[r²SCAN] tetragonal Be₃CoNi in I4mm: formation energy per atom = -0.3 eV atom⁻¹